Calculated properties

AlZn₂Hf₅ (space group Fmmm) by PET-MAD-S 1.6 (machine-learned potential) => volume 18.9 A^3/atom
Ti₅K₂Te₈ (space group Pm), double counting: fixed, bands: r2scan, kelvin: 600 by r2SCAN+DMFT at 600 K with a fixed double counting, paramagnetic => DMFT gap in the paramagnetic phase 0.0 eV, maximum persistent local moment μ_loc (one Cartesian component, paramagnetic DMFT) 0.78 μ_B, highest DMFT-calculated instantaneous local moment along the quantization axis 1.70 μ_B